Simulation summary

| crystal | space group | method | result |
|---|---|---|---|
| trigonal AlBN2 | P-3m1, #164 | PBE+D3(BJ) | conventional cell volume 98.14 Å³; number of atoms in the cell 8 |
| triclinic ScNi6O8 (scandium nickel oxide) | P-1, #2 | PBE+U | conventional cell volume (15 atoms) 201.2 Å³ |
| rhombohedral Li2IrOsO6 (lithium iridium osmium oxide) | R-3, #148 | PBE | conventional cell volume (hexagonal axes) 301.7 Å³; number of formula units Z 3 |
| monoclinic Ta2MoSe6 (tantalum molybdenum selenide) | C2/m, #12 | r2SCAN+rVV10 | conventional cell volume (Z = 2) 397.4 Å³ |
| orthorhombic intermetallic W2Ru2Cu3Ni | Fmmm, #69 | PBEsol | conventional cell volume (32 atoms) 411.2 Å³ |
| triclinic C6H3ONCl4 | P-1, #2 | r2SCAN+rVV10 | conventional cell volume (Z = 2) 440.7 Å³; volume per atom 14.69 Å³ |
| MoRu | P4/mmm | RPBE | conventional cell volume (Z = 1) 30.11 Å³; volume per atom 15.06 Å³ |
| SnSi2O6 | C2 | PET-OMAD-S (machine-learned potential) | conventional cell volume 255.2 Å³; number of formula units Z 2 |
| Nd5Co2O12 | C2/m | r2SCAN | conventional cell volume 527.8 Å³; number of formula units Z 2 |
| tetragonal intermetallic Zr2PdGa8 | P4/mmm, #123 | r2SCAN | conventional cell volume (Z = 1) 188.9 Å³ |
| hexagonal AuPbO2 (gold lead oxide) | P63/mmc, #194 | PBE | conventional cell volume (8 atoms) 151.8 Å³ |
| tetragonal Rb2PbSnI6 (rubidium lead tin iodide) | P4/mmm, #123 | PET-MAD-S 1.6 (machine-learned potential) | conventional cell volume 491.9 Å³; number of formula units Z 1; volume per atom 49.19 Å³ |